First-principles data

Fm-3m Li2Te (111)/Fm-3m Mg2Sn (111) heterojunction / r²SCAN+rVV10 with HSE06 band edges / VBO (Li2Te − Mg2Sn): -2.62 eV / CBO (Li2Te − Mg2Sn): 0.259 eV